{"compound": "Ag2BeSiS4", "space_group": "I-4", "system": "V_S center", "method": "r2SCAN with HSE06 band edges", "remark": "further charges may be stable", "transition level above valence band (+2/0) [eV]": 0.74, "transition level below conduction band (+2/0) [eV]": 2.64, "transition level above valence band (0/-1) [eV]": 2.81, "transition level below conduction band (0/-1) [eV]": 0.57, "transition level above valence band (-1/-2) [eV]": 3.07, "transition level below conduction band (-1/-2) [eV]": 0.31}
{"compound": "melt-quenched amorphous GaO (atomic ratio Ga:O = 40:60)", "system": "Cu_i center, site average", "method": "HSE06", "remark": "this method failed its lab check; a learned potential made the glass; often metastable", "transition level above valence band (+1/-1) [eV]": 4.14, "transition level below conduction band (+1/-1) [eV]": -0.38}
{"compound": "MgHg2CdTe4", "space_group": "I-42m", "system": "V_Cd center", "method": "r2SCAN+rVV10 with HSE06 band edges", "transition level above valence band (+2/0) [eV]": 0.08, "transition level below conduction band (+2/0) [eV]": 1.03, "transition level above valence band (0/-2) [eV]": 0.42, "transition level below conduction band (0/-2) [eV]": 0.70}
{"compound": "AgCuCdSiS4", "space_group": "I-4", "system": "Mg on Cu's site", "method": "r2SCAN with HSE06 band edges", "transition level above valence band (+1/0) [eV]": 2.08, "transition level below conduction band (+1/0) [eV]": 0.03}
{"compound": "weberite-type calcium pyroantimonate", "system": "N_O center, Wyckoff 4e, x = 0, y = 0.25, z = 0.85", "method": "HSE06", "transition level above valence band (+3/+2) [eV]": 0.35, "transition level below conduction band (+3/+2) [eV]": 3.43, "transition level above valence band (0/-1) [eV]": 1.73, "transition level below conduction band (0/-1) [eV]": 2.05}
{"compound": "wurtzite GaN", "space_group": "P63mc", "system": "Fe on Ga's site next to a vacancy of N", "method": "HSE06", "transition level above valence band (0/-1) [eV]": 2.63, "transition level below conduction band (0/-1) [eV]": 0.57}
{"compound": "sulvanite-type copper tantalum sulfide", "space_group": "P-43m", "system": "H_i center", "method": "HSE06", "transition level above valence band (+1/0) [eV]": 1.54, "transition level below conduction band (+1/0) [eV]": 1.38, "transition level above valence band (0/-1) [eV]": 1.60, "transition level below conduction band (0/-1) [eV]": 1.32}
{"compound": "spinel magnesium scandium selenide", "space_group": "Fd-3m", "system": "Se_i center", "method": "r2SCAN with HSE06 band edges", "transition level above valence band (+2/+1) [eV]": 0.13, "transition level below conduction band (+2/+1) [eV]": 1.90, "transition level above valence band (+1/0) [eV]": 0.23, "transition level below conduction band (+1/0) [eV]": 1.81}
{"compound": "wurtzite BeO", "space_group": "P63mc", "system": "F on O's site next to F on O's site", "method": "HSE06", "transition level above valence band (+2/0) [eV]": 6.73, "transition level below conduction band (+2/0) [eV]": 2.85, "transition level above valence band (0/-2) [eV]": 8.22, "transition level below conduction band (0/-2) [eV]": 1.35}
{"compound": "SrGeTeO6", "space_group": "P312", "system": "Cr on Te's site", "method": "HSE06", "remark": "further charges may be stable", "transition level above valence band (-1/-2) [eV]": 3.39, "transition level below conduction band (-1/-2) [eV]": 1.73, "transition level above valence band (-2/-3) [eV]": 5.11, "transition level below conduction band (-2/-3) [eV]": 0.02}
{"compound": "BaMgBiF", "space_group": "P4/nmm", "system": "O_Bi center", "method": "HSE06", "transition level above valence band (+1/0) [eV]": 1.34, "transition level below conduction band (+1/0) [eV]": 0.16}
{"compound": "Sr5CaAl2O8F2", "space_group": "Fmm2", "system": "Mg on Al's site", "method": "HSE06", "remark": "further charges may be stable", "transition level above valence band (0/-1) [eV]": 0.87, "transition level below conduction band (0/-1) [eV]": 5.12}
{"compound": "SrZn2As2", "space_group": "P-3m1", "system": "V_Zn center", "method": "r2SCAN with HSE06 band edges", "transition level above valence band (0/-1) [eV]": 0.01, "transition level below conduction band (0/-1) [eV]": 1.13, "transition level above valence band (-1/-2) [eV]": 0.06, "transition level below conduction band (-1/-2) [eV]": 1.08}
{"compound": "Bi3TaO7", "space_group": "P-1", "system": "W on Ta's site, site 1b at 0 0 0.5", "method": "HSE06", "transition level above valence band (+1/0) [eV]": 2.65, "transition level below conduction band (+1/0) [eV]": 1.08}
{"compound": "SbO2F", "space_group": "Cc", "system": "interstitial O", "method": "HSE06", "transition level above valence band (+2/0) [eV]": 1.74, "transition level below conduction band (+2/0) [eV]": 1.50}
{"compound": "SrSc2(SeO3)4", "space_group": "P-1", "system": "Sr on Sc's site, site 1e at 0.5 0.5 0", "method": "HSE06", "remark": "further charges may be stable", "transition level above valence band (+1/0) [eV]": 0.60, "transition level below conduction band (+1/0) [eV]": 5.03, "transition level above valence band (0/-1) [eV]": 0.63, "transition level below conduction band (0/-1) [eV]": 5.00}
{"compound": "Na2LuMoO4(PO4)", "space_group": "Ibca", "system": "N on O's site, site 16f at 0.04 0.13 0.77", "method": "r2SCAN with HSE06 band edges", "remark": "further charges may be stable", "transition level above valence band (0/-1) [eV]": 2.59, "transition level below conduction band (0/-1) [eV]": 3.12}
{"compound": "lanthanum oxyselenide", "space_group": "P-3m1", "system": "vanadium dopant on a La site", "method": "r2SCAN with HSE06 band edges", "transition level above valence band (-1/-2) [eV]": 3.01, "transition level below conduction band (-1/-2) [eV]": 0.37}
{"compound": "diamond cubic silicon", "space_group": "Fd-3m", "system": "Au_Si–Te_Si", "method": "HSE06", "transition level above valence band (+1/0) [eV]": 0.48, "transition level below conduction band (+1/0) [eV]": 0.66, "transition level above valence band (0/-1) [eV]": 0.90, "transition level below conduction band (0/-1) [eV]": 0.24}
{"compound": "BaIn2Se4", "space_group": "Fddd", "system": "In_Se center, 32h position, fractional coordinates 0.02, 0.09, 0.75", "method": "HSE06", "transition level above valence band (+3/+2) [eV]": 0.79, "transition level below conduction band (+3/+2) [eV]": 1.88, "transition level above valence band (+2/+1) [eV]": 0.83, "transition level below conduction band (+2/+1) [eV]": 1.84}
{"compound": "wurtzite zinc oxide", "space_group": "P6_3mc", "system": "V_Zn–V_Zn", "method": "r2SCAN", "remark": "v_Zn–v_Zn(-4) may not be converged", "transition level above valence band (-3/-4) [eV]": 1.47}
{"compound": "Sr2Zn2O2SeS", "space_group": "P3m1", "system": "N_O center, 1c position, (x, y, z) = (2/3, 1/3, 0.43)", "method": "r2SCAN with HSE06 band edges", "transition level above valence band (+1/0) [eV]": 0.27, "transition level below conduction band (+1/0) [eV]": 2.83, "transition level above valence band (0/-1) [eV]": 1.69, "transition level below conduction band (0/-1) [eV]": 1.41}
{"compound": "hexagonal rubidium antimonide", "system": "V_Sb center", "method": "DD-RSH-CAM", "remark": "further charges may be stable", "transition level above valence band (+2/+1) [eV]": 0.36, "transition level below conduction band (+2/+1) [eV]": 0.66, "transition level above valence band (+1/0) [eV]": 0.99, "transition level below conduction band (+1/0) [eV]": 0.02}
{"compound": "SrSc2F8", "space_group": "C2/m", "system": "H_i center", "method": "r2SCAN with HSE06 band edges", "remark": "further charges may be stable", "transition level above valence band (+1/-1) [eV]": 6.38, "transition level below conduction band (+1/-1) [eV]": 1.73}
{"compound": "YScO2Se", "space_group": "P21/m", "system": "N on O's site, site 2e at 0.97 0.25 0.1", "method": "HSE06", "transition level above valence band (+1/-1) [eV]": 0.54, "transition level below conduction band (+1/-1) [eV]": 2.71}
{"compound": "Mg3Te2Se", "space_group": "Cc", "system": "H_i center", "method": "DD-RSH-CAM", "transition level above valence band (+1/-1) [eV]": 1.87, "transition level below conduction band (+1/-1) [eV]": 2.06}
{"compound": "zircon-type lanthanum vanadate", "system": "H_i center", "method": "r2SCAN with HSE06 band edges", "transition level above valence band (+1/0) [eV]": 3.55, "transition level below conduction band (+1/0) [eV]": 1.03}
{"compound": "Rb4ThMo4O16", "space_group": "C2/c", "system": "V_O center, at (0.18, 0.29, 0.08), Wyckoff 8f", "method": "r2SCAN with HSE06 band edges", "remark": "further charges may be stable", "transition level above valence band (+2/+1) [eV]": 3.10, "transition level below conduction band (+2/+1) [eV]": 2.04, "transition level above valence band (+1/0) [eV]": 4.14}
{"compound": "Ag2SnTeS2", "space_group": "Imm2", "system": "Ag_Sn center", "method": "r2SCAN+rVV10 with HSE06 band edges", "remark": "further charges may be stable", "transition level above valence band (-1/-2) [eV]": 0.78, "transition level below conduction band (-1/-2) [eV]": 0.16}
{"compound": "Sc2In4O9", "space_group": "P-3c1", "system": "F on O's site, site 12g at 0.04 0.36 0.92", "method": "HSE06", "transition level above valence band (+1/0) [eV]": 3.99, "transition level below conduction band (+1/0) [eV]": 0.02}
{"compound": "Al2Si2O7", "space_group": "C2/c", "system": "B on Si's site", "method": "r2SCAN with HSE06 band edges", "remark": "further charges may be stable", "transition level above valence band (0/-1) [eV]": 1.89, "transition level below conduction band (0/-1) [eV]": 5.29}
{"compound": "Mg2ZnS3", "space_group": "Cc", "system": "Fe_Mg center, at (0, 0.08, 0), Wyckoff 4a", "method": "HSE06", "transition level above valence band (+1/0) [eV]": 1.08, "transition level below conduction band (+1/0) [eV]": 3.01, "transition level above valence band (0/-1) [eV]": 3.92, "transition level below conduction band (0/-1) [eV]": 0.18}